## A15 V3Sn
HSE12 results
remark: without LO-TO splitting
highest phonon wavenumber at q = 0 (without LO–TO splitting): 296 cm^-1

## Hf2GaN (space group P6_3/mmc, #194)
PBEsol results
remark: without LO-TO splitting
highest phonon wavenumber at q = 0 (without LO–TO splitting): 549 cm^-1

## Ga4AlBSb6 (space group P3m1, #156)
PBEsol results
remark: without LO-TO splitting
highest phonon wavenumber at q = 0 (without LO–TO splitting): 546 cm^-1

## HfZrVN3 (space group P-6m2, #187)
PBEsol results
remark: without LO-TO splitting
highest phonon wavenumber at q = 0 (without LO–TO splitting): 654 cm^-1

## V3WSe8 (space group Cm)
r2SCAN+U+rVV10 results
remark: without LO-TO splitting
highest phonon wavenumber at q = 0 (without LO–TO splitting): 352 cm^-1

## Bi2ZnS4 (space group C2/m, #12)
r2SCAN results
remark: has imaginary modes; without LO-TO splitting
highest phonon wavenumber at q = 0 (without LO–TO splitting): 335 cm^-1

## Sc2Ge (space group P6_3/mmc, #194)
SevenNet-l3i5 (machine-learned potential) results
remark: without LO-TO splitting
highest phonon wavenumber at q = 0 (without LO–TO splitting): 219 cm^-1

## palladium(II) oxychloride (Pd2OCl2) (space group I4_1/amd, #141)
r2SCAN results
remark: without LO-TO splitting
highest phonon wavenumber at q = 0 (without LO–TO splitting): 643 cm^-1